First-principles data

Within r²SCAN with spin–orbit coupling, holes in HgTeO₃ (P1̄) is found to have a highest power factor over relaxation time (300 K) of 7.9 ×10¹⁰ W/(m K² s), a highest power factor over relaxation time (600 K) of 15 ×10¹⁰ W/(m K² s) and a highest power factor over relaxation time (900 K) of 20 ×10¹⁰ W/(m K² s).

Ba2Te7O16 (C2) (temperature: 300) was studied in Boltzmann equation in PET-MAD, on a structure that the potential relaxed and DFT didn't, where its mean width of the phonons, as a share of their frequency, at 300 K by the Boltzmann equation in a learned potential equals 11.34 %.